A carbon dopant on an oxygen site in Ca3WO6 (space group P2_1/c) (Wyck. 4e, frac. coords [0.26, 0.73, 0.43]) was studied in HSE06, where its transition level above valence band (+1/0) equals 3.19 eV, its transition level below conduction band (+1/0) equals 1.55 eV, its transition level above valence band (0/-2) equals 3.19 eV and its transition level below conduction band (0/-2) equals 1.55 eV. Eu on Li's site in Li2MgBr4 (space group Cmmm) was studied in HSE06 (remark: further charges may be stable), where its transition level above valence band (+2/+1) equals 0.76 eV, its transition level below conduction band (+2/+1) equals 5.04 eV, its transition level above valence band (+1/-1) equals 5.27 eV and its transition level below conduction band (+1/-1) equals 0.54 eV. Sn on Sb's site in SbAsSe3 (space group Pnma) was studied in HSE06, where its transition level above valence band (+1/-1) equals 0.28 eV and its transition level below conduction band (+1/-1) equals 0.65 eV. Within HSE06, interstitial N in amorphous Al3O3N (mean over sites) (remark: this method failed its lab check in oxides; a learned potential made the glass) is found to have a transition level above valence band (+1/0) of 1.68 eV, a transition level below conduction band (+1/0) of 2.89 eV, a transition level above valence band (0/-1) of 2.31 eV, a transition level below conduction band (0/-1) of 2.26 eV, a transition level above valence band (-1/-2) of 3.33 eV and a transition level below conduction band (-1/-2) of 1.24 eV. Hydrogen in an interstitial position in Nb2S9 (space group P-1) was studied in r²SCAN+rVV10 with HSE06 band edges, where its transition level above valence band (+1/0) equals 0.31 eV, its transition level below conduction band (+1/0) equals 1.73 eV, its transition level above valence band (0/-1) equals 0.70 eV and its transition level below conduction band (0/-1) equals 1.34 eV. F on S's site in Mo2Se3S (space group P3m1) was studied in HSE06, where its transition level above valence band (+1/0) equals 0.39 eV and its transition level below conduction band (+1/0) equals 0.83 eV. Within HSE06, a zirconium dopant on an yttrium site in BaY2Si2O7F2 (space group P-1) (Wyckoff position 2i (0.17, 0.2, 0.62)) is found to have a transition level above valence band (+1/0) of 5.07 eV, a transition level below conduction band (+1/0) of 1.86 eV, a transition level above valence band (0/-1) of 6.21 eV and a transition level below conduction band (0/-1) of 0.72 eV. Within r²SCAN with HSE06 band edges, a vacancy on the barium sublattice in Ba2Si5N8 (space group Pmn2_1) (site at 0 0.12 0, multiplicity 2, Wyckoff letter a) (remark: further charges may be stable) is found to have a transition level above valence band (+2/-1) of 0.35 eV, a transition level below conduction band (+2/-1) of 3.78 eV, a transition level above valence band (-1/-2) of 1.20 eV and a transition level below conduction band (-1/-2) of 2.93 eV. Within HSE06, an aluminum dopant on a silicon site in ZnSiAsP (space group Cc) is found to have a transition level above valence band (0/-1) of 0.03 eV and a transition level below conduction band (0/-1) of 1.78 eV. Within r²SCAN with HSE06 band edges, Ta on Ag's site in Ag2Ta4O11 (space group R-3c) (remark: further charges may be stable) is found to have a transition level above valence band (+4/+3) of 3.43 eV and a transition level below conduction band (+4/+3) of 0.70 eV. A vacancy on the aluminum sublattice in Al2CS (space group P-4m2) was studied in HSE06 (remark: further charges may be stable), where its transition level above valence band (+2/+1) equals 0.34 eV, its transition level below conduction band (+2/+1) equals 0.84 eV, its transition level above valence band (+1/0) equals 1.15 eV and its transition level below conduction band (+1/0) equals 0.04 eV. A silicon dopant on a gallium site in Cu3Ga3Te4Se2 (space group C2) (4c site (0.12, 1.0, 0.86)) was studied in HSE06, where its transition level above valence band (+1/0) equals 1.26 eV and its transition level below conduction band (+1/0) equals 0.05 eV. An oxygen interstitial in monoclinic RbTaO3 was studied in r²SCAN with HSE06 band edges, where its transition level above valence band (+2/+1) equals 0.51 eV, its transition level below conduction band (+2/+1) equals 4.62 eV, its transition level above valence band (+1/0) equals 1.09 eV, its transition level below conduction band (+1/0) equals 4.04 eV, its transition level above valence band (0/-2) equals 2.79 eV and its transition level below conduction band (0/-2) equals 2.34 eV. A vacancy on the silicon sublattice in reidite (ZrSiO4) (space group I4_1/a) was studied in HSE06 (remark: further charges may be stable), where its transition level above valence band (0/-1) equals 1.93 eV, its transition level below conduction band (0/-1) equals 4.04 eV, its transition level above valence band (-1/-4) equals 2.39 eV and its transition level below conduction band (-1/-4) equals 3.59 eV. Within r²SCAN with HSE06 band edges, hydrogen in an interstitial position in CuAu-ordered Ga0.5Al0.5N (space group P-4m2) is found to have a transition level above valence band (+1/-1) of 2.89 eV and a transition level below conduction band (+1/-1) of 1.28 eV. Within r²SCAN with HSE06 band edges, a chromium dopant on a gallium site in ZnInGaO4 (space group R3m) is found to have a transition level above valence band (+3/+2) of 0.26 eV, a transition level below conduction band (+3/+2) of 2.75 eV, a transition level above valence band (+2/+1) of 0.82 eV, a transition level below conduction band (+2/+1) of 2.19 eV, a transition level above valence band (+1/0) of 1.96 eV and a transition level below conduction band (+1/0) of 1.05 eV.